{"compound": "BaAs₂O₆", "space_group": "No. 15", "method": "r2SCAN+D4", "computed widest gap near the Fermi level [eV]": 3.874, "computed gap between filled and empty levels [eV]": 3.874}